DFT results

compound & space group & method & CIE 1976 lightness & a* & yellowness (b*) & C* value in CIELAB color space \\
\hline
TaFe2Ru & P4mm & DFT-r2SCAN & 81 & 0.00 & 2 & 2 \\